In3As2 (space group P-3m1) / r²SCAN / DOS near E_F (about ±0.2 eV) 0.333 states/eV per atom
Sc2InN (space group P6_3/mmc) / r²SCAN / rigidity modulus 75 GPa / Young's modulus E 184 GPa
Mn3PtS8 (space group R-3m), Mn_S (q = 0) defect (next to 3 Mn), simulation box of 24 atoms / DFT-LDA (remark: doubtful: the moment doesn't fit the electron count, so bands are partly filled on this k-mesh) / net μ_spin per cell 14.12 μB / highest spin magnetic moment among all atomic sites 3.269 μB
Sc3Sn4B (space group P2/c) / r²SCAN / magnetic moment per atom 0.0 Bohr magnetons per atom
CoPt2Ni9 (space group P4/mmm), uniaxial strain ∥ [100]: -0.8% / EAM (force field) / strain energy per atom 0.262 meV per atom / uniaxial stress σ (positive in tension) -0.916 GPa
BaYMnS4 (space group P-1) / r²SCAN / bandgap pressure coefficient α_P 25.7 meV/GPa / calculated V(dE_g/dV) -0.97 eV / calculated direct band gap deformation potential ∂E_g,dir/∂ln V -1.13 eV / normalized volume derivative of the magnetic moment, (V/M)(dM/dV) 0.02 / bulk modulus 37.7 GPa
Y7ScO12 (space group C2/c) / r²SCAN / mean coefficient of linear thermal expansion at 100 K 2.2 ppm/°C / mean coefficient of linear thermal expansion at 200 K 5.5 ppm/°C / mean coefficient of linear thermal expansion at 300 K 6.9 ppm/°C / mean coefficient of linear thermal expansion at 400 K 7.6 ppm/°C / mean coefficient of linear thermal expansion at 500 K 8.0 ppm/°C / mean coefficient of linear thermal expansion at 700 K 8.3 ppm/°C
SrHgO2 (space group R-3m) / r²SCAN / average QTAIM atomic volume of Sr 17.3 Å³ / average QTAIM atomic volume of Hg 28.8 Å³ / average QTAIM atomic volume of O 17.3 Å³
CaZn4Se4Te (space group Imm2), +4.5% [100]/[010] shear strain / DD-r2SCANH+SOC / calculated E_g 2.2 eV
TlHPO3 (space group P2_1/c) / r2SCAN+SOC / spin-splitting energy ΔE (VB) 0.00 meV / valence-band spin-splitting coefficient α 0.00 eV Å / conduction band spin-splitting energy 0.00 meV / spin-splitting parameter α of the conduction band 0.00 eV Å
Sc5NbZn4 (space group P4/mmm) / r²SCAN / electronic density of states at the Fermi level N(E_F) 0.81 per eV per atom
ScInO3 (space group P6_3/mmc), T = 600 K / r²SCAN / lattice thermal conductivity 6.2 W/m-K / lattice thermal conductivity without isotope scattering 6.2 W/m-K / phonon thermal conductivity for a grain size of 100 nm 4.9 W/m-K / thermal diffusivity α (lattice only) 2.1 mm²/s / constant-volume heat capacity 3.02 MJ/(m³ K) / heat-capacity-weighted anharmonic phonon linewidth as a percentage of frequency 4.7
iridium(III) sulfate (Ir2(SO4)3) (space group R-3) / r²SCAN / in-plane (ab) electron effective mass 4.3 m_0 / electron effective mass along the c axis 4.5 m_0
YPaOs (space group Pnma), (210) facet / r²SCAN / surface formation energy 1.4 J m⁻²
TiRu2NiAl2 (space group Cmmm) / GGA-PBEsol / volume per atom 13 Å³ per atom
CsCaP3O9 (space group Pnma) / r²SCAN / F_vib including zero-point energy at 50 K 90 meV per atom / F_vib including zero-point energy at 100 K 87 meV per atom / F_vib including zero-point energy at 200 K 76 meV per atom / F_vib including zero-point energy at 298 K 59 meV per atom / F_vib including zero-point energy at 600 K -27 meV per atom / F_vib including zero-point energy at 1000 K -191 meV per atom
Mg2HfPd2 (space group I4/mmm) / r²SCAN / magnetic moment per atom 0.0 Bohr magnetons per atom
HfTa2S2Se4 (space group P3m1) / r2SCAN+D3(BJ) / volume per atom 23 Å³ per atom
Al2PAsO8 (space group Cmmm), +3.6% shear strain between [001] and [100] / GGA-PBEsol / lowest zone-center optical phonon frequency (negative if imaginary) 175.1 cm-1
Tb2(CN2)NBr (space group Cmmm) / r²SCAN / volume per atom 16 Å³ per atom
BaSnTeO6 (space group P312) / r²SCAN / strongest infrared line wavenumber 521 cm-1 / IR intensity of the most intense mode 2372 km/mol / sum of IR intensities 5260 km/mol / frequency of the highest polar LO mode 694 cm-1
Hf2Ti2Cu3 (space group P3m1) / GGA-PBEsol / formation energy per atom -0.1 eV/atom
double perovskite Sr2LuNbO6 / r²SCAN / convex hull distance ΔE_hull 0.0 meV per atom / cohesive energy (E_coh) 6.54 eV/atom / D_calc 6.50 g cm⁻³
Au3NbSe3Te (space group R3m) / PET-OMat-S+D3(BJ) (machine-learned potential) / formation energy per atom -0.2 eV/atom
Sr3CaO4 (space group Cmmm) / r2SCAN+rVV10 / volume per atom 16 Å³ per atom
1T-platinum(IV) sulfide, Eu_Pt defect, in the growth environment that most promotes this defect / r2SCAN+rVV10 with HSE06 band edges / formation energy (charge 0, Fermi level at VBM) 2.13 eV / formation energy (charge -1, Fermi level at VBM) 2.67 eV / formation energy (charge -2, Fermi level at VBM) 3.90 eV
TiW (space group Cmm2) / HLE17 / DOS near E_F (about ±0.2 eV) 1.471 states/eV per atom
In7P3AsSb3 (space group Cm), Ge_P defect (site 2 of 3), site fraction 1/9 / r2SCAN+SOC / calculated electronic gap between occupied and empty levels 0.000 eV
GdBrCl (space group P6_3mc) / r2SCAN+rVV10 fit to orders, Monte Carlo / magnetic ordering temperature from energy mapping 325 K
Ca7Nb2O12 (space group R32) / MS2 / volume per atom 13 Å³ per atom
Nb4Mn6SiGe (space group P-3m1) / DFT-LDA (remark: doubtful: it includes the strain energy of another functional's geometry) / formation energy per atom -0.3 eV/atom
monoclinic germanium phosphide (space group C2/m) / r2SCAN+rVV10 / number of 4s electrons per germanium atom in filled states 1.3 / barycentre of the filled part of the Ge 4s band referenced to the valence band edge E_v -9.85 eV / number of 4p electrons per germanium atom in filled states 2.5 / number of 3p electrons per phosphorus atom in filled states 3.5 / barycentre of the filled part of the P 3p band referenced to the valence band edge E_v -3.73 eV